Computed values

Formula & Space group & Theory & Result \\
\hline
In$_{5}$Se$_{5}$Cl & P2$_{1}$/m, #11 & r²SCAN+rVV10 & m$_{e}$*[010] 0.30 m_e; electron effective mass at 19° from the normal to the ab plane 0.53 m_e; electron effective mass at 19° from the a axis 0.76 m_e \\
Ca$_{4}$Ti$_{3}$O$_{10}$ & I4/mmm, #139 & r2SCAN & m$_{n}$* parallel to the (001) plane 0.44 m_e \\
K2HBr & Pnma & r²SCAN+rVV10 & electron mass parallel to the a-axis 0.61 m_e; m$_{e}$*[010] 0.62 m_e; c-axis electron effective mass 0.81 m_e \\
NaAg$_{2}$TcF$_{8}$ & P2/m, #10 & r²SCAN+rVV10 & m$_{e}$*[010] 0.97 m_e; effective electron mass m*$_{e}$ (∥ [101]) 8.7 m_e \\
ScIn(AsO$_{4}$)$_{2}$ & I$\bar{4}$m2, #119 & r2SCAN & m$_{n}$* parallel to the (001) plane 0.40 m_e; c-axis electron effective mass 0.35 m_e \\
Ba8Te4Se3S & R-3m & r²SCAN+rVV10 & m$_{n}$* parallel to the (001) plane 0.41 m_e; c-axis electron effective mass 0.43 m_e \\
CrWO4 & Cmmm & r²SCAN+U & electron mass parallel to the a-axis 0.35 m_e; c-axis electron effective mass 0.65 m_e \\
Mn$_{2}$PdCl$_{8}$ & C2/m, #12 & r²SCAN+U+rVV10 & m$_{e}$*[010] 7.1 m_e; effective mass m$_{n}$* for electrons 8° away from the c axis 30 m_e \\
NaLaEuF$_{6}$ & P3, #143 & r2SCAN & c-axis electron effective mass 23 m_e \\
ZnIn$_{2}$SnCl$_{6}$ & P1, #1 & r²SCAN+rVV10 & effective mass m$_{n}$* for electrons 11° away from [101] 1.5 m_e; effective mass m$_{n}$* for electrons 14° away from [10$\bar{1}$] 1.8 m_e; electron effective mass at 17° from the normal to the ac plane 2.8 m_e \\
ZnTcF6 & R-3 & r2SCAN & m$_{n}$* parallel to the (001) plane 5.9 m_e; c-axis electron effective mass 8.5 m_e \\
Cs$_{2}$Rb$_{2}$OI$_{2}$ & I4/mmm, #139 & r²SCAN+rVV10 & m$_{n}$* parallel to the (001) plane 0.35 m_e; c-axis electron effective mass 0.41 m_e \\